Within EAM (force field), PdPt (P4/nmm) is found to have a cell volume of 118.7 Å³ and a number of atoms in the cell of 8.
cubic ZnAuTiMg (#216) was studied in hybrid DFT (HSE06), where its cell volume equals 265.5 Å³, its number of formula units Z equals 4 and its volume per atom equals 16.59 Å³.
Within DFT (r2SCAN), LiSc2NbN4 (Fmm2) is found to have a cell volume (Z = 4) of 349.7 Å³.
Al2SSe2 (Cc) was studied in DFT (r2SCAN) (remark: doubtful: two programs disagree under PBEsol), where its cell volume equals 487.3 Å³, its number of atoms in the cell equals 20 and its volume per atom equals 24.37 Å³.
Within hybrid DFT (HSE06), stannite Cu2ZnSiTe4 (I-42m) is found to have a cell volume (16 atoms) of 428.6 Å³.
tetragonal InLa2SrN (#123) was studied in hybrid DFT (HSE06), where its cell volume equals 138.4 Å³ and its number of atoms in the cell equals 5.
Within DFT (r2SCAN), rhombohedral PbIn2CaBr6 (#146) is found to have a cell volume (hexagonal axes) of 1108 Å³, a number of atoms in the cell of 30 and a volume per atom of 36.95 Å³.
hexagonal LuNaO2 (#194) was studied in vdW-DF-cx, where its cell volume equals 107.4 Å³ and its number of formula units Z equals 2.
NdNiSb (P63/mmc) was studied in r²SCAN+rVV10, where its cell volume equals 134.4 Å³ and its number of atoms in the cell equals 6.
Within DFT (r2SCAN), Pb5MnTi4O15 (P4) is found to have a cell volume of 319.8 Å³ and a number of atoms in the cell of 25.
Mg2MnI6 (P-31m) was studied in r²SCAN+rVV10, where its cell volume (9 atoms) equals 305.9 Å³.
honeycomb IrNa2O3 was studied in vdW-DF3-opt2, where its cell volume (Z = 4) equals 271.7 Å³.
Zr2TiCu2In3 (Amm2) was studied in DFT (r2SCAN), where its cell volume (Z = 2) equals 301.5 Å³.
Within DFT-PBEsol, MoZrTiN3 (I4mm) is found to have a cell volume of 124.8 Å³ and a number of atoms in the cell of 12.
Within DFT (r2SCAN), tetragonal W3Ta2Sb2 (#139) is found to have a cell volume (14 atoms) of 277.1 Å³.
Within DFT-PBEsol, orthorhombic Fe2Sc2Ge3 (#63) is found to have a cell volume (28 atoms) of 438.0 Å³.